{"compound": "orthorhombic Sc₂V₃O₈", "space_group": "Cmc2₁", "method": "r2SCAN", "conventional cell volume (52 atoms) [Å³]": 584.0}
{"compound": "monoclinic Lu₄O₅S", "space_group": "P2/m", "method": "r2SCAN", "volume of the unit cell (Z = 2) [Å³]": 295.0}
{"compound": "orthorhombic TlSnCl₂F", "space_group": "Imm2", "method": "r²SCAN+rVV10", "cell volume [Å³]": 252.8, "number of formula units Z": 2, "volume per atom [Å³]": 25.28}
{"compound": "triclinic Ca₁₂Al₁₄O₃₃", "space_group": "P1", "method": "r2SCAN", "volume of the conventional unit cell [Å³]": 859.6, "number of atoms in the cell": 59}
{"compound": "wurtzite CdTe", "space_group": "P63mc", "method": "revPBE", "cell volume V [Å³]": 150.2, "number of formula units Z": 2}
{"compound": "Cs2Ag3H5", "space_group": "C2/m", "method": "PBEsol", "volume of the unit cell (Z = 2) [Å³]": 362.7}
{"compound": "MoPt3", "space_group": "I4/mmm", "method": "SevenNet-0 (machine-learned potential)", "unit-cell volume [Å³]": 125.1, "number of atoms in the cell": 8, "volume per atom [Å³]": 15.64}
{"compound": "Ta3Cr5", "space_group": "P4/mmm", "method": "MACE-MPA-0 (machine-learned potential)", "unit cell volume [Å³]": 113.9, "number of formula units Z": 1}
{"compound": "trigonal Sr₃Ga₂Ge₄O₁₄", "space_group": "P321", "method": "r2SCAN", "cell volume V (Z = 1) [Å³]": 299.9}
{"compound": "ScYN2", "space_group": "C2", "method": "PET-OMAD-S (machine-learned potential)", "conventional cell volume [Å³]": 305.9, "number of atoms in the cell": 24}
{"compound": "orthorhombic EuMnO₃", "space_group": "Pnma", "method": "PBEsol", "volume of the unit cell (20 atoms) [Å³]": 216.0}
{"compound": "chalcopyrite LiInTe₂", "method": "r2SCAN", "unit cell volume (Z = 4) [Å³]": 534.2}
{"compound": "tetragonal CaSiAs₂", "space_group": "I-42d", "method": "r2SCAN", "volume of the conventional unit cell (16 atoms) [Å³]": 386.2, "volume per atom [Å³]": 24.14}
{"compound": "trigonal Ga₂BAs₂Sb", "space_group": "P3m1", "method": "r2SCAN", "conventional cell volume (Z = 2) [Å³]": 257.0}
{"compound": "Mn2SiO4", "space_group": "Pnma", "method": "r²SCAN+U", "conventional cell volume (28 atoms) [Å³]": 325.6}
{"compound": "orthorhombic RuCuO₃", "space_group": "Pmmm", "method": "HSE06", "cell volume V (5 atoms) [Å³]": 55.62}
{"compound": "HfZr2SiO8", "space_group": "Pmmn", "method": "MACE-MPA-0 (machine-learned potential)", "conventional cell volume (Z = 2) [Å³]": 281.0}
{"compound": "orthorhombic PbSn₃Se₈", "space_group": "Cmmm", "method": "PBE", "conventional cell volume (Z = 2) [Å³]": 729.0}
{"compound": "monoclinic PtMoO₅", "space_group": "P2₁/c", "method": "r²SCAN+rVV10", "unit cell volume (28 atoms) [Å³]": 316.4, "volume per atom [Å³]": 11.30}
{"compound": "trigonal TiSi₅C₆", "space_group": "P3m1", "method": "SevenNet-0 (machine-learned potential)", "unit cell volume (Z = 1) [Å³]": 130.3}
{"compound": "rhombohedral Pb₃Sn₂S₂Se₃", "space_group": "R-3m", "method": "PBE", "volume of the unit cell (hexagonal axes) [Å³]": 839.0, "number of atoms in the cell": 30}
{"compound": "monoclinic In₂GaBAl₄N₈", "space_group": "Cm", "method": "PBEsol", "unit cell volume (Z = 2) [Å³]": 354.8}
{"compound": "tetragonal ordered In₀.₅Ga₀.₅As₀.₅Sb₀.₅", "space_group": "P4/mmm", "method": "BEEF-vdW", "cell volume V (4 atoms) [Å³]": 100.5}
{"compound": "triclinic C₂₆H₃₂N₂O₈", "space_group": "P-1", "method": "r²SCAN+rVV10", "cell volume V (Z = 1) [Å³]": 572.6, "volume per atom [Å³]": 8.420}
{"compound": "monoclinic Au₄Ag₂Bi₃", "space_group": "C2/m", "method": "PET-OMAD-S (machine-learned potential)", "volume of the unit cell [Å³]": 385.1, "number of atoms in the cell": 18}
{"compound": "cubic Al₃S₄", "space_group": "P-43m", "method": "LDA", "volume of the unit cell (Z = 1) [Å³]": 133.8}
{"compound": "orthorhombic GdNiGa₂", "space_group": "Cmmm", "method": "PBE", "conventional cell volume (Z = 4) [Å³]": 297.6}
{"compound": "orthorhombic Ba₃SiBr₂", "space_group": "Immm", "method": "r2SCAN", "unit-cell volume [Å³]": 473.3, "number of atoms in the cell": 12}
{"compound": "monoclinic Nb₂S₅", "space_group": "C2/m", "method": "r2SCAN", "cell volume V [Å³]": 2794, "number of formula units Z": 16}
{"compound": "tetragonal ordered Cs₀.₅K₀.₅Si", "space_group": "I4₁/acd", "method": "r²SCAN+rVV10", "volume of the unit cell (64 atoms) [Å³]": 2150, "volume per atom [Å³]": 33.60}
{"compound": "LaPtSi2", "space_group": "Cmcm", "method": "r2SCAN", "volume of the conventional unit cell [Å³]": 315.0, "number of formula units Z": 4, "volume per atom [Å³]": 19.69}
{"compound": "tetragonal ScTiGe", "space_group": "P4/nmm", "method": "PBEsol", "unit cell volume [Å³]": 107.9, "number of atoms in the cell": 6}